Computed values

Calculations on C [Fd-3m] ((001) biaxial strain, ε∥ = -3%, ε⊥ = 0) with PBE+D3 yield an average electron effective mass of 0.40 m_e. In the lab, unstrained C (diamond, Fd-3m) shows an electron mass of 0.386 m_e (single crystal, conductivity, time-resolved cyclotron resonance).